Calculated properties

Crystal & Symmetry & Theory & Elastic constant (C11) [GPa] & Elastic constant (C12) [GPa] & Elastic constant (C13) [GPa] & Elastic constant (C22) [GPa] & Elastic constant (C23) [GPa] & Elastic constant (C33) [GPa] \\
\hline
potassium nickel phosphate & Pna2_1, No. 33 & r2SCAN+U & 90.3 & 44.8 & 35.2 & 87.8 & 46.2 & 99.8 \\